DFT-r2SCAN run on Bi2Pt3S2 (I213) finished: rigidity modulus = 12.1 GPa, elastic modulus (E) = 34.5 GPa, Poisson ratio (ν) = 0.43, calculated density = 11.6 g/cm3, bulk modulus −V(∂P/∂V) = 81.5 GPa, universal anisotropy = 1.3
r²SCAN+rVV10 run on NiRb2As2 (Cmcm) finished: conduction-band density-of-states effective mass = 1.4 mₑ, N_C (300 K) = 4.3e+19 cm^-3, gap to the next-higher conduction band = 0.08 eV, hole effective mass m_h* = 2.1 mₑ, density of states effective mass of holes = 6.6 mₑ, N_V (300 K) = 4.2e+20 cm^-3